Computed values

According to r2SCAN+rVV10, monoclinic C7H2AgI3O2 (P21/c) has a m*_e (∥ layers) of 0.74 mₑ, a density-of-states mass of conduction electrons of 0.91 mₑ, a conduction band effective density of states N_c at 300 K of 2.2e+19 cm^-3, an energy separation to the next conduction band of 0.27 eV, an effective mass of a hole (m*_h) of 4.8 mₑ and an intralayer hole effective mass of 3.3 mₑ.
According to r2SCAN+rVV10, CH4AgClN2S (Pbca) has a m*_e (∥ layers) of 1.2 mₑ, a density-of-states mass of conduction electrons of 1.5 mₑ, a conduction band effective density of states N_c at 300 K of 4.8e+19 cm^-3, an energy separation to the next conduction band of 0.00 eV, an effective mass of a hole (m*_h) of 2.5 mₑ and an intralayer hole effective mass of 1.7 mₑ.